Simulation summary

Compound & Space group & Theory & Remark & Result \\
\hline
trigonal CNbTa & #156 & PBEsol & - & conventional cell volume (Z = 1) 41.09 Å³; volume per atom 13.70 Å³ \\
CdGeAs2 & P-4m2 & PBEsol+D3 & - & conventional cell volume (4 atoms) 97.87 Å³; volume per atom 24.47 Å³ \\
PuGa & I4/mmm & PBEsol+D3(BJ)-ATM & doubtful: it relaxed to a cell whose proportions differ from the given one's by over 8% & conventional cell volume (Z = 8) 293.2 Å³; volume per atom 18.32 Å³ \\
orthorhombic Ga$_3$Ni$_5$ & #65 & r2SCAN & - & conventional cell volume 184.0 Å³; number of atoms in the cell 16 \\
MgAl3NOF12 & Cm & r²SCAN+rVV10 & - & conventional cell volume 470.2 Å³; number of atoms in the cell 36 \\
perovskite EuO$_3$Ti & #221 & vdW-DF2 & - & conventional cell volume (5 atoms) 63.40 Å³; volume per atom 12.68 Å³ \\
TaMo5 & P2/m & SevenNet-l3i5 (machine-learned potential) & - & conventional cell volume (Z = 1) 97.29 Å³ \\
tetragonal FePt$_2$W & #123 & mBEEF & - & conventional cell volume (Z = 1) 56.57 Å³ \\
C4H12Cu2F4N2O4 & C2/c & r²SCAN+rVV10 & - & conventional cell volume (Z = 4) 994.6 Å³ \\
Ag3Se4Cl & C2 & HSEsol & - & conventional cell volume 397.4 Å³; number of atoms in the cell 16 \\
orthorhombic Au$_6$Cu$_5$ & #71 & EAM (force field) & - & conventional cell volume 328.8 Å³; number of formula units Z 2 \\
orthorhombic ClI$_2$Rb$_3$ & #71 & r2SCAN & - & conventional cell volume 548.3 Å³; number of atoms in the cell 12 \\
PrAlO3 & R-3c & r2SCAN & - & conventional cell volume (hexagonal axes) 321.6 Å³; number of formula units Z 6 \\
tetragonal Cu$_2$MgTa & #123 & HSE06 & - & conventional cell volume (4 atoms) 60.46 Å³; volume per atom 15.12 Å³ \\
Ba2TiSiP4 & P-4m2 & r2SCAN & - & conventional cell volume (8 atoms) 193.9 Å³ \\
orthorhombic F$_6$PbSr$_2$ & #71 & r2SCAN & - & conventional cell volume (18 atoms) 298.4 Å³ \\
Ti4GaSn & C2/m & PBEsol & - & conventional cell volume 201.5 Å³; number of atoms in the cell 12 \\
rhombohedral Co$_5$Mo$_3$ & #155 & PBEsol & - & conventional cell volume (hexagonal axes) 289.1 Å³; number of atoms in the cell 24 \\
tetragonal Cl$_5$Cs$_2$OTa & #107 & r2SCAN & - & conventional cell volume 547.7 Å³; number of formula units Z 2 \\
orthorhombic In$_2$O$_8$PV & #38 & r2SCAN & - & conventional cell volume 307.9 Å³; number of atoms in the cell 24; volume per atom 12.83 Å³ \\
monoclinic Hf$_4$STe$_5$ & #12 & r²SCAN+rVV10 & - & conventional cell volume 512.0 Å³; number of formula units Z 2 \\
trigonal Cd$_8$SSe$_4$Te$_3$ & #156 & PBEsol & - & conventional cell volume 478.6 Å³; number of formula units Z 1 \\
monoclinic Li$_2$SbTe$_4$Y & #10 & LDA & - & conventional cell volume (8 atoms) 212.6 Å³; volume per atom 26.58 Å³ \\
HgInO2 & P63/mmc & SCAN & - & conventional cell volume (8 atoms) 127.1 Å³; volume per atom 15.88 Å³ \\